First-principles data

When CuMg2TeO6 in P1 is calculated with r²SCAN and HSE06, the ω$_{LO}$,max is 775 cm^-1.
We ran r2SCAN on Ca4SmO(BO3)3 in Cm and found that its ω$_{LO}$,max is 1360 cm^-1.
We ran r²SCAN+U and HSE06 on Al3CrO6 in Pc and found that its ω$_{LO}$,max is 866 cm^-1.
When Cs2LiScCl6 in R-3m is calculated with r²SCAN and r²SCAN+rVV10, the ω$_{LO}$,max is 366 cm^-1.
We ran r2SCAN on orthorhombic Ag1 Ca1 O4 V1 in Pnma, No. 62 and found that its ω$_{LO}$,max is 914 cm^-1.
When orthorhombic Ba3 O7 Sr4 in Immm, No. 71 is calculated with r2SCAN, the ω$_{LO}$,max is 451 cm^-1.
When monoclinic Cu2 Ni1 O4 in C2/c, No. 15 is calculated with r²SCAN+U and HSE06, the ω$_{LO}$,max is 711 cm^-1.
When blödite-type Na$_2$Zn(SO$_4$)$_2$·4H$_2$O is calculated with r2SCAN, the ω$_{LO}$,max is 3540 cm^-1.
When Pb4(CO3)Cl6·H2O in P21/m is calculated with r²SCAN and r²SCAN+rVV10, the ω$_{LO}$,max is 3589 cm^-1.
We ran r²SCAN and r²SCAN+rVV10 on triclinic Cs2 Hg3 S8 Sn2 in P-1, No. 2 and found that its ω$_{LO}$,max is 371 cm^-1.
When orthorhombic Ca2 O4 Ru1 in Pbca, No. 61 is calculated with PBEsol+U, the ω$_{LO}$,max is 709 cm^-1.
We ran r²SCAN+U+rVV10 and HSE06 on monoclinic Br2 Cr1 in C2/m, No. 12 and found that its ω$_{LO}$,max is 292 cm^-1.
We ran r²SCAN and PBEsol+U on tetragonal Mn1 Se4 Zn3 in I-42m, No. 121 and found that its ω$_{LO}$,max is 246 cm^-1.
When monoclinic Fe2 O12 Se3 in P2$_1$/c, No. 14 is calculated with r²SCAN+U and HSE06, the ω$_{LO}$,max is 991 cm^-1.
As measured, S1 Zn1 (phase not stated) has a zone-centre LO phonon of 10.47 THz. We ran r2SCAN on trigonal S1 Zn1 in P3m1, No. 156 and found that its ω$_{LO}$,max is 343 cm^-1.
When CrV(PO4)2F2 in P-1 is calculated with r²SCAN+U and HSE06, the ω$_{LO}$,max is 1243 cm^-1.
We ran r²SCAN+U and HSE06 on 9R-BaMnO$_3$ and found that its ω$_{LO}$,max is 730 cm^-1.
We ran r²SCAN and r²SCAN+rVV10 on triclinic CdC$_2$O$_4$·3H$_2$O in P-1, No. 2 and found that its ω$_{LO}$,max is 3674 cm^-1.
We ran r²SCAN+U and HSE06 on rhombohedral Ca1 Fe2 O24 P6 Ti2 in R3, No. 146 and found that its ω$_{LO}$,max is 1205 cm^-1.
When orthorhombic Ba3 S4 Sn1 in Pmm2, No. 25 is calculated with r²SCAN and r²SCAN+rVV10, the ω$_{LO}$,max is 262 cm^-1.
We ran r2SCAN on tetragonal Ge1 O4 Ti1 in I-4m2, No. 119 and found that its ω$_{LO}$,max is 846 cm^-1.
We ran r²SCAN and r²SCAN+rVV10 on orthorhombic As1 Au1 Te1 in Pca2$_1$, No. 29 and found that its ω$_{LO}$,max is 224 cm^-1.
We ran r2SCAN on hexagonal F2 O1 Se1 Tb2 in P6$_3$/m, No. 176 and found that its ω$_{LO}$,max is 534 cm^-1.
When hexagonal Ga1 O1 Sb1 Sr1 in P6$_3$mc, No. 186 is calculated with r2SCAN, the ω$_{LO}$,max is 619 cm^-1.
We ran r²SCAN+U and HSE06 on cubic C2 Cl1 Co1 Na3 O6 in Fd-3, No. 203 and found that its ω$_{LO}$,max is 1512 cm^-1.
When tetragonal Ag1 Ge1 In1 S4 in I-4, No. 82 is calculated with r²SCAN and r²SCAN+rVV10, the ω$_{LO}$,max is 411 cm^-1.
We ran r²SCAN and r²SCAN+rVV10 on orthorhombic C₅H₉DyN₂O₈ in C222₁, #20 and found that its ω$_{LO}$,max is 3481 cm^-1.
When monoclinic La1 Mn1 O6 Te1 in C2/c, No. 15 is calculated with r²SCAN+U and HSE06, the ω$_{LO}$,max is 756 cm^-1.
We ran r²SCAN and HSE06 on triclinic As2 Cu4 O9 in P-1, No. 2 and found that its ω$_{LO}$,max is 919 cm^-1.
We ran r²SCAN and HSE06 on Na3Cu(NO3)(P2O7)·3H2O in P21/m and found that its ω$_{LO}$,max is 3736 cm^-1.
When monoclinic Bi1 La1 S3 in P2$_1$/m, No. 11 is calculated with r²SCAN and r²SCAN+rVV10, the ω$_{LO}$,max is 349 cm^-1.
When tetragonal Ba2 S3 in I4$_1$md, No. 109 is calculated with r²SCAN and r²SCAN+rVV10, the ω$_{LO}$,max is 478 cm^-1.